| Compound | Space group | Method | Result |
|---|---|---|---|
| CaRh2Si2 | I4/mmm | r²SCAN | conventional cell volume (Z = 2) 166.0 Å³; volume per atom 16.60 Å³ |
| FeRuF6 | R-3 | r²SCAN+rVV10 | unit cell volume (hexagonal axes) 286.8 Å³; number of formula units Z 3; volume per atom 11.95 Å³ |
| Cs2Cd3S4 | Ibam | r²SCAN+rVV10 | unit-cell volume (Z = 4) 1041 Å³; volume per atom 28.92 Å³ |
| Mn5Ga2Sn | I4/mmm | r²SCAN | cell volume 243.4 Å³; number of formula units Z 2; volume per atom 15.21 Å³ |